* Sr3Mg2Bi4 (space group C2/m): r2SCAN+rVV10 calculated E_g^SOC 0.00 eV